Computed values

Crystal & Symmetry & Functional & Result \\
\hline
aluminium arsenate & I$\bar{4}$ & r2SCAN & calculated smallest direct band-gap energy E$_{g}$,dir 5.37 eV \\
RhAsSe & Pca2$_{1}$ & HSE06 & calculated smallest direct band-gap energy E$_{g}$,dir 2.01 eV; calculated electronic band gap E$_{g}$ with SOC included 1.43 eV \\
Ba6N3I2Cl & P-3m1 & r2SCAN+rVV10 & calculated smallest direct band-gap energy E$_{g}$,dir 1.22 eV; calculated electronic band gap E$_{g}$ with SOC included 1.21 eV \\
calcium iron hydride & Fm$\bar{3}$m & HSE06 & calculated smallest direct band-gap energy E$_{g}$,dir 3.91 eV \\
C6H6AgNO2 & P21/c & r2SCAN+rVV10 & calculated smallest direct band-gap energy E$_{g}$,dir 3.41 eV \\
SrMg$_{2}$Sn$_{2}$O$_{7}$ & I4/mmm & HSE06 & calculated smallest direct band-gap energy E$_{g}$,dir 4.28 eV; calculated electronic band gap E$_{g}$ with SOC included 3.39 eV; calculated minimum direct band gap with spin-orbit coupling 4.26 eV \\
SrAlSi$_{5}$O$_{2}$N$_{7}$ & P1 & HSE06 & calculated smallest direct band-gap energy E$_{g}$,dir 5.21 eV; calculated electronic band gap E$_{g}$ with SOC included 4.75 eV \\
CaCuNpSe$_{3}$ & Cmcm & HSE06 & calculated smallest direct band-gap energy E$_{g}$,dir 1.41 eV \\